First-principles data

BaTiN2 (space group P4/nmm) by evGW0 from r2SCAN -> smallest direct gap from eigenvalue self-consistent GW0 2.17 eV
Sb2O3 (space group P31c) by HSE06 hybrid DFT -> calculated bandgap 3.08 eV [measured: Sb2O3 (phase not stated): band gap 4.2 eV]
Ti$_{4}$ZnGa$_{5}$ (space group #83) by r2SCAN meta-GGA -> principal component of the electric field gradient at the titanium site 2.52 ×10²¹ V/m², Ti quadrupolar asymmetry parameter η$_{Q}$ 0.88, magnitude of C$_{Q}$(Ti) 15.0 MHz, highest nuclear quadrupole resonance frequency of titanium 2.95 MHz, principal component of the electric field gradient at the zinc site -5.20 ×10²¹ V/m², Zn quadrupolar asymmetry parameter η$_{Q}$ 0.00
sinoite (Si$_{2}$ON$_{2}$), Ru-for-Si substitution ($\mathrm{Ru_{Si}}$), at the allowed chemical potentials that minimize its formation energy by r2SCAN with HSE06 band edges -> formation energy with the Fermi level at midgap 5.42 eV
YCo$_{4}$Al (space group #187) by r2SCAN meta-GGA -> L* 82, a* coordinate in CIELAB color space -1, CIELAB b* 3, CIELAB chroma C* 3
ordered In$_{0.125}$Ga$_{0.375}$Al$_{0.5}$As (space group #160), keeping the InGa$_{3}$Al$_{4}$P$_{8}$ lattice by GGA-PBEsol -> min. optical phonon freq. at Γ (imag. as negative) 22.30 cm^-1
LaCu6Ge2 (space group P4/mmm) by r2SCAN meta-GGA -> avg. Bader charge (La) 1.52 e, avg. Bader charge (Cu) -0.06 e, avg. Bader charge (Ge) -0.57 e
HoAgTe$_{2}$ (space group #113) by r2SCAN+rVV10 -> avg. on-site spring constant k of Ag 36 N/m, avg. on-site spring constant k of Ho 98 N/m, avg. on-site spring constant k of Te 96 N/m
ZrIrPtZn (space group I-4m2) by MGGAC -> DOS near E$_{F}$ (about ±0.2 eV) 0.300 states/eV per atom, mean carrier speed at the Fermi energy 7.578 10⁵ m/s
amorphous Ta$_{0.6}$Ti$_{0.4}$O$_{2.3}$/monolayer MoTe$_{2}$ by dielectric-dependent PBE0 (remark: a learned potential made the glass; this method failed its lab check) -> calculated band-gap energy of the gate insulator 5.302 eV
ScIn$_{2}$CrO$_{6}$ (space group #146) by r2SCAN+U -> avg. on-site spring constant k of Sc 247 N/m, avg. on-site spring constant k of In 259 N/m, avg. on-site spring constant k of Cr 341 N/m, avg. on-site spring constant k of O 198 N/m
Sr2GaTe4 (space group P21/m) by HSE06 hybrid DFT -> DOS near E$_{F}$ (about ±0.4 eV) 0.049 states/eV per atom
SrSnO$_{3}$ (space group #74), O self-interstitial ($\mathrm{O_{i}}$) by r2SCAN with HSE06 band edges (remark: further charges may be stable; The perfect crystal gains by a distortion that a defect or a carrier set off in another calculation, so it is probably unstable at 0 K, and these numbers are for the undistorted form) -> 0–0 transition energy for electron capture starting from charge state +1 2.43 eV, structural relaxation energy after a defect of charge +1 captures an electron 0.83 eV, mean phonon energy E$_{ph}$ for capture of an electron by the +1 charge state 70 meV, classical barrier height E$_{b}$ for radiationless electron capture at defect charge +1 0.77 eV, peak emission energy E$_{em}$ for electron capture at charge +1 (if radiative) 1.60 eV, 300 K emission peak width (FWHM) for capture of a CBM electron by the +1 charge state 0.61 eV
Cs2Zn2AsP (space group P-6m2) by DFT-LDA -> optical absorption threshold at 10 per micron 1.360 eV, power reflection coefficient at 589 nm 33.65 %, n at 589 nm 3.326, 589 nm extinction coefficient 1.155, n at 193 nm 1.263, 193 nm extinction coefficient 1.630
V3BO6 (space group Pnma) by r2SCAN meta-GGA -> shear modulus μ 110 GPa, Young's modulus of elasticity 280 GPa
LiBaP (space group #187) by DD-RSH-CAM -> calculated bandgap 1.45 eV
Ba$_{3}$GeN (space group #12) by r2SCAN+rVV10 -> shortest Ge–Ge distance 2.56 Å, Ba–N nearest-neighbor distance 2.64 Å
CuPt-ordered In$_{0.5}$Ga$_{0.5}$P, T = 600 K by r2SCAN meta-GGA -> κ$_{L}$ along a 18 W/(m K), lattice thermal conductivity κ$_{l}$ in the b direction 18 W/(m K), lattice thermal conductivity κ$_{l}$ in the c direction 17 W/(m K)
RbAg$_{3}$Se$_{2}$ (space group #164) by r2SCAN meta-GGA -> min. optical phonon freq. at Γ (imag. as negative) 42.59 cm^-1, average lattice thermal conductivity at 300 K 0.611 W/(m K), lattice thermal conductivity κ$_{⊥}$ (normal to c) at 300 K 0.771 W/(m K), c-axis κ$_{lat}$ at 300 K 0.291 W/(m K), κ$_{l}$,avg (300 K, no isotope scattering) 0.612 W/(m K)
SrCu$_{4}$Zn$_{4}$ (space group #87) by r2SCAN meta-GGA -> volume 16.8 Å3/atom
β-PbO$_{2}$ (space group #136), T = 600 K by r2SCAN meta-GGA -> 3rd-order/2nd-order force ratio in percent for thermal displacements with classical statistics 23, 4ph percentage of the scattering rate of heat-carrying modes 19, percentage contribution of tunneling to thermal conductivity 6
ErH₂/Cd₂SeTe (001) by r2SCAN with HSE06 band edges (remark: this method failed its lab check; 4f levels left out) -> electron injection barrier -0.29 eV, hole injection barrier 1.38 eV
Nb$_{3}$WMo$_{3}$ (space group #42), ε_[010] = -1.5%, uniaxial by r2SCAN meta-GGA -> DOS near E$_{F}$ (about ±0.2 eV) 0.574 states/eV per atom, strain-induced change in total energy 2.611 meV per atom, uniaxial stress σ (positive in tension) -3.479 GPa
C$_{26}$H$_{20}$N$_{2}$O$_{8}$ (space group #2) by r2SCAN with spin–orbit coupling -> r2SCAN gap with SOC 2.93 eV